First-principles data

Within r2SCAN, F diffusing interstitially in orthorhombic NiSi (space group Pnma) is found to have a migration barrier (along [0 1 0]) of 0.66 eV and a upper bound on the migration barrier (in all three dimensions) of 0.82 eV.

Within r2SCAN, Cr diffusing interstitially in 4H-CSi (space group P6₃mc) (neutral) (remark: At the highest saddle the closed shell isn't the lowest electronic state; If the spin changes on the way, to 2 unpaired electrons, the barrier in r2SCAN in the smaller cell could be as low as 3.01 eV; If the spin changes on the way, to 4 unpaired electrons, the barrier in r2SCAN could be as low as 2.60 eV; If the spin changes on the way, to 4 unpaired electrons, the barrier in HSE06 could be as low as 2.50 eV) is found to have a migration barrier (within the (0 0 1) plane) of 3.33 eV and a upper bound on the migration barrier (in all three dimensions) of 4.60 eV.

Within r2SCAN, Sn migration by the interstitial mechanism in GeO2 (space group P42/mnm) (rutile, charge +4) is found to have a migration barrier (along [0 1 0]) of 2.24 eV and a upper bound on the migration barrier (in all three dimensions) of 2.62 eV.

Li diffusing interstitially in diamond-cubic Ge (+1 charge state) was studied in RPA+ on r²SCAN's orbitals, where its migration barrier (in all three dimensions) equals 0.47 eV.

Pd migration by the interstitial mechanism in YOF (space group R-3m) (rhombohedral, charge 0) was studied in r2SCAN, where its migration barrier (within the (0 0 1) plane) equals 1.52 eV and its upper bound on the migration barrier (in all three dimensions) equals 1.94 eV.

The Cl–vacancy pair moving on the S sublattice in zinc-blende SZn (+3 charge state) was studied in CCSD(T) embedded in RPA+ (remark: The guest and the vacancy have formal charges of one sign, so they may repel, and be kept together only by the definition; this method missed its lab check), where its migration barrier (in all three dimensions) equals 1.53 eV.

Cl migration by the interstitial mechanism in Si2N2O (orthorhombic, charge -1) was studied in CCSD(T) embedded in RPA+ (remark: this method missed its lab check), where its migration barrier (along [0 0 1]) equals 0.62 eV.

Cl diffusing interstitially in monoclinic O₂Zr (space group P2₁/c) (+1 charge state) was studied in HSE06 (remark: The r2SCAN search in 96 sites also met a path whose top is at only about 1.2 eV), where its migration barrier (within the (1 0 0) plane) equals 1.71 eV.